ScAl4CON3 (R3m), start: HSE06 | G0W0 from HSE06 | lowest direct QP gap from one-shot GW starting from HSE06 4.01 eV | minimum direct gap minus fundamental gap (G0W0 on HSE06) 1.19 eV